Task: estimate the r2SCAN result for cubic SrSnF6 [Fm-3m].
Answer: unit-cell volume (Z = 4) 671.3 Å³